Calculated properties

Within r2SCAN+rVV10, C2H6N6O2 [Cc, #9] is found to have a bulk modulus B of 24 GPa. TlAt [Fm-3m, #225] was studied in PBEsol+SOC, where its bulk modulus B equals 18 GPa. Within r2SCAN, Y2RhGeSi [C2/m] is found to have a bulk modulus B of 105 GPa. Within r2SCAN, BaSr2Zn [P4mm, #99] is found to have a bulk modulus B of 16 GPa.